Q: What does DFT-r2SCAN give for tetragonal GdCr₂Ge₂C (P4/mmm, No. 123)?
A: The unit cell volume is 89.40 Å³ and the number of atoms in the cell is 6.

Task: estimate the DFT (LDA) result for hexagonal BeSiN₂ (P-6m2, No. 187).
Answer: unit cell volume (Z = 1) 36.90 Å³

Q: What does DFT-r2SCAN give for Sc2In6SnC (R-3m)?
A: The volume of the unit cell (hexagonal axes) is 691.8 Å³, the number of atoms in the cell is 30 and the volume per atom is 23.06 Å³.

Task: estimate the r²SCAN+D3(BJ) result for rhombohedral MgSnBr₆ (R-3, No. 148).
Answer: volume of the unit cell (hexagonal axes, Z = 3) 674.5 Å³